Calculated properties

CeEuP2 in R-3m | r2SCAN+rVV10 | states at the Fermi level per eV per atom of its element (Ce 5d) 0.14 | states at the Fermi level per eV per atom of its element (Ce 4f) 2.94 | states at the Fermi level per eV per atom of its element (Eu 5d) 0.12 | states at the Fermi level per eV per atom of its element (Eu 4f) 3.56 | states at the Fermi level per eV per atom of its element (P 3p) 0.076